DFT results

orthorhombic Cd3ZnTe4 (Amm2, no. 38) was studied in HSE06, where its cell volume (16 atoms) equals 539.2 Å³.
Within r²SCAN, orthorhombic Sr8Au3Si12 (Cmm2, no. 35) is found to have a volume of the conventional unit cell (46 atoms) of 1121 Å³.
orthorhombic Cu2Zn2O3 (Cmc2_1, no. 36) was studied in r²SCAN, where its cell volume (28 atoms) equals 337.4 Å³.
Within r²SCAN, orthorhombic K2Sr8Si3S5 (Fmm2, no. 42) is found to have a unit cell volume of 2171 Å³ and a number of formula units Z of 4.
Within r²SCAN, tetragonal BaLaCo2O5 (P4/mmm, no. 123) is found to have a volume of the unit cell of 118.5 Å³ and a number of formula units Z of 1.
Within rev-vdW-DF2, trigonal Ge2Al2Te5 (P-3m1, no. 164) is found to have a conventional cell volume of 244.5 Å³ and a number of atoms in the cell of 9.
trigonal PbSnBi2 (P3m1, no. 156) was studied in PBE, where its conventional cell volume equals 154.4 Å³, its number of formula units Z equals 1 and its volume per atom equals 38.61 Å³.
Within r²SCAN, hexagonal YRu3Ga2 (P6/mmm, no. 191) is found to have a conventional cell volume of 101.8 Å³, a number of formula units Z of 1 and a volume per atom of 16.97 Å³.
Within r²SCAN, AgBiOS (Pcca) is found to have a volume of the conventional unit cell of 290.1 Å³ and a number of atoms in the cell of 16.
Within PET-OMat-S (machine-learned potential), monoclinic Sn5Ge7 (C2, no. 5) is found to have a unit cell volume of 619.2 Å³, a number of formula units Z of 2 and a volume per atom of 25.80 Å³.
hexagonal RbKNaSb (P6_3mc, no. 186) was studied in PET-OMAD-S (machine-learned potential), where its unit cell volume (8 atoms) equals 307.1 Å³.
K3Np2O5F2 (Cmcm) was studied in r2SCAN+U, where its cell volume V equals 840.5 Å³, its number of atoms in the cell equals 48 and its volume per atom equals 17.51 Å³.
Within r²SCAN, tetragonal HfMnIr2 (P4/mmm, no. 123) is found to have a cell volume V (4 atoms) of 62.36 Å³ and a volume per atom of 15.59 Å³.
Within HSE06, CaHgSn2O6 (R3) is found to have a unit cell volume (hexagonal axes, 30 atoms) of 410.4 Å³.
Within r2SCAN+rVV10, zinc-blende InAs (F-43m) is found to have a unit cell volume of 225.0 Å³, a number of atoms in the cell of 8 and a volume per atom of 28.13 Å³.
Within vdW-DF-C09, tetragonal Ru2CuAl (P4/mmm, no. 123) is found to have a unit cell volume (4 atoms) of 51.56 Å³.
tetragonal SmPdAu2 (P4/mmm, no. 123) was studied in r²SCAN, where its volume of the conventional unit cell equals 79.08 Å³ and its number of formula units Z equals 1.
Within PET-OMAD-S (machine-learned potential), cubic potassium hexabromotellurate(IV) (Fm-3m, no. 225) is found to have a unit cell volume of 1200 Å³ and a number of formula units Z of 4.
Within PET-MAD-S 1.6 (machine-learned potential), Sr3Zn2Sn2 (Immm) is found to have a unit cell volume (Z = 2) of 431.0 Å³ and a volume per atom of 30.79 Å³.
Within PW91, Pb (I41/amd) is found to have a cell volume (4 atoms) of 131.7 Å³.
Within AM05, cubic RhNiAs (F-43m, no. 216) is found to have a unit cell volume (Z = 4) of 170.0 Å³.
orthorhombic ZrNb2C2 (Immm, no. 71) was studied in SOGGA, where its unit cell volume equals 137.2 Å³ and its number of formula units Z equals 2.
Within GFN1-xTB (tight binding), monoclinic In2AlGaP4 (Cm, no. 8) is found to have a cell volume (16 atoms) of 381.0 Å³.
paratellurite (tellurium(IV) oxide) was studied in HSE06, where its volume of the unit cell (12 atoms) equals 184.3 Å³ and its volume per atom equals 15.36 Å³.